DFT results

Hf3InP (Cmcm)
functional: r2SCAN
states at Fermi level with spin-orbit coupling: 0.64 per eV per atom

U4Al7Si5 (I4/mmm)
functional: r2SCAN
states at Fermi level with spin-orbit coupling: 0.64 per eV per atom

BaCuMgTe3 (Cmcm)
functional: r2SCAN+rVV10
states at Fermi level with spin-orbit coupling: 0.45 per eV per atom

TlNiIO6 (P312)
functional: r2SCAN
states at Fermi level with spin-orbit coupling: 0.06 per eV per atom

TiTa5Nb4 (C2/m)
functional: r2SCAN
states at Fermi level with spin-orbit coupling: 1.44 per eV per atom
cohesive energy with spin-orbit coupling: 6.75 eV/atom

CuMnHfSe4 (Imma)
functional: r2SCAN
states at Fermi level with spin-orbit coupling: 0.30 per eV per atom

Hf2FeAs2 (P6_3/mmc)
functional: r2SCAN
states at Fermi level with spin-orbit coupling: 0.49 per eV per atom

PdAu6In2 (C2/m)
functional: r2SCAN
states at Fermi level with spin-orbit coupling: 0.30 per eV per atom

La12Ga5Sn (Immm)
functional: r2SCAN
states at Fermi level with spin-orbit coupling: 0.82 per eV per atom

Ru2HfAl (P4/mmm)
functional: r2SCAN
states at Fermi level with spin-orbit coupling: 0.48 per eV per atom
cohesive energy with spin-orbit coupling: 6.25 eV/atom

Pd4Zn2GaSn (P4/mmm)
functional: r2SCAN
states at Fermi level with spin-orbit coupling: 0.37 per eV per atom

BaGe2Te4 (I4/m)
functional: r2SCAN+rVV10
states at Fermi level with spin-orbit coupling: 0.25 per eV per atom

Ga2Sn (I4/mmm)
functional: r2SCAN
states at Fermi level with spin-orbit coupling: 0.40 per eV per atom

Ca3Ag4Sn7 (C2/m)
functional: r2SCAN
states at Fermi level with spin-orbit coupling: 0.32 per eV per atom

AgIn3Te4 (P-4m2)
functional: r2SCAN+rVV10
states at Fermi level with spin-orbit coupling: 0.014 per eV per atom

La2Au5Al3 (Ibam)
functional: r2SCAN
states at Fermi level with spin-orbit coupling: 0.55 per eV per atom